DFT results

Formula & Symmetry & Theory & Bulk modulus [GPa] \\
\hline
La$_{2}$MgIr$_{4}$Ge$_{3}$ & P$\bar{4}$m2 & r²SCAN & 147 \\
Al$_{2}$CrS$_{4}$ & Imma & r²SCAN & 90 \\
iron(IV) fluoride & R$\bar{3}$c & r2SCAN+U & 25 \\
MgNi$_{2}$RhN & P4/mmm & r²SCAN & 196 \\